DFT results

hexagonal EuZnOSe (P63mc); r²SCAN; energy above hull: 20 meV/atom; cohesive energy: 4.25 eV/atom; states at Fermi level: 0.14 per eV per atom; unenhanced Sommerfeld coefficient: 1.32 mJ/(mol K²); density: 6.44 g/cm³
CaNi4Zn (F-43m); r²SCAN; energy above hull: 70 meV/atom; cohesive energy: 3.79 eV/atom; states at Fermi level: 1.00 per eV per atom; unenhanced Sommerfeld coefficient: 14.22 mJ/(mol K²); density: 7.04 g/cm³